First-principles data

MgNb2Ir2 (space group #127) by r2SCAN meta-GGA → conventional cell volume 172.9 Å³, number of atoms in the cell 10
ScGaAl2O6 (space group #8) by MACE-MPA-0 (machine-learned potential) → conventional cell volume 219.8 Å³, number of atoms in the cell 20